DFT results

With DFT-r2SCAN, we obtain for monoclinic La4Ni3Pt3Mn2Si8 (space group C2, no. 5) a volume of the conventional unit cell of 698.0 Å³, a number of atoms in the cell of 40 and a volume per atom of 17.45 Å³.
With MEAM (force field), we obtain for PdNi3 (space group R-3m) a volume of the conventional unit cell (hexagonal axes) of 145.6 Å³, a number of atoms in the cell of 12 and a volume per atom of 12.13 Å³.
With vdW-DF3-opt1, we obtain for ZrV5Ga2N2 (space group Amm2) a volume of the conventional unit cell (20 atoms) of 248.5 Å³.
With DFT-r2SCAN, we obtain for rhombohedral Mg2IrCu3 (space group R-3m, no. 166) a volume of the conventional unit cell (hexagonal axes, 18 atoms) of 260.3 Å³ and a volume per atom of 14.46 Å³.
Calculations on cubic V6ReSi (space group Pm-3, no. 200) with DFT-r2SCAN yield a volume of the conventional unit cell (8 atoms) of 106.0 Å³ and a volume per atom of 13.25 Å³.
With DFT-PBEsol, we obtain for triclinic TaNbV2O10 (space group P1, no. 1) a volume of the conventional unit cell of 180.8 Å³, a number of atoms in the cell of 14 and a volume per atom of 12.91 Å³.
With DFT-PBEsol, we obtain for hexagonal LaZnAsN (space group P63mc, no. 186) a volume of the conventional unit cell (8 atoms) of 158.3 Å³.
Calculations on orthorhombic TaMo3Ni2Co2 (space group Fmm2, no. 42) with HSE12s yield a volume of the conventional unit cell of 412.2 Å³ and a number of atoms in the cell of 32.
With DFT-PBEsol, we obtain for Ag2Bi2SeS3 (space group R-3m) a volume of the conventional unit cell (hexagonal axes) of 1053 Å³ and a number of formula units Z of 6.
With r2SCAN+U, we obtain for tetragonal Ac2Ni2O5 (space group P4/mmm, no. 123) a volume of the conventional unit cell of 121.3 Å³ and a number of atoms in the cell of 9.
Calculations on hexagonal Al(IO3)3 (space group P63, no. 173) with DFT-r2SCAN yield a volume of the conventional unit cell (26 atoms) of 370.0 Å³.
Calculations on orthorhombic Zn3SeTe2 (space group C222, no. 21) with MACE-MPA-0 (machine-learned potential) yield a volume of the conventional unit cell (24 atoms) of 665.0 Å³ and a volume per atom of 27.71 Å³.
Calculations on corundum-type In2O3 (space group R-3c, no. 167) with DFT-PBEsol yield a volume of the conventional unit cell (hexagonal axes) of 383.2 Å³ and a number of formula units Z of 6.
Calculations on CdTe with DFT-PBEsol yield a volume of the conventional unit cell (8 atoms) of 273.3 Å³.
With DFT (LDA), we obtain for antiperovskite Sr3NSb a volume of the conventional unit cell (Z = 1) of 130.4 Å³.
With DFT-PBEsol, we obtain for hcp Pd a volume of the conventional unit cell of 29.32 Å³ and a number of atoms in the cell of 2.
Calculations on cubic perovskite BaSnO3 with DFT-r2SCAN yield a volume of the conventional unit cell (5 atoms) of 70.50 Å³ and a volume per atom of 14.10 Å³.
Calculations on hexagonal CaAlAsO (space group P63mc, no. 186) with DFT-r2SCAN yield a volume of the conventional unit cell (Z = 2) of 148.3 Å³.
With DFT-PBEsol, we obtain for orthorhombic La3AlGa3 (space group Imm2, no. 44) a volume of the conventional unit cell (Z = 2) of 356.5 Å³.
Calculations on triclinic Li3Ni5O10 (space group P1, no. 1) with r2SCAN+U+rVV10 yield a volume of the conventional unit cell of 162.9 Å³, a number of formula units Z of 1 and a volume per atom of 9.050 Å³.
Calculations on rutile IrO2 with DFT-HSE06 yield a volume of the conventional unit cell (Z = 2) of 62.58 Å³ and a volume per atom of 10.43 Å³.
With r2SCAN+rVV10+SOC, we obtain for hexagonal SnZnSe2 (space group P-6m2, no. 187) a volume of the conventional unit cell of 243.1 Å³ and a number of atoms in the cell of 8.
Calculations on monoclinic ZrCl4 (space group P2/c, no. 13) with RPBE (remark: it relaxed far from the starting structure) yield a volume of the conventional unit cell of 413.3 Å³, a number of atoms in the cell of 10 and a volume per atom of 41.33 Å³.
With optB88-vdW, we obtain for hexagonal HfCd2 (space group P63/mmc, no. 194) a volume of the conventional unit cell of 247.1 Å³ and a number of formula units Z of 4.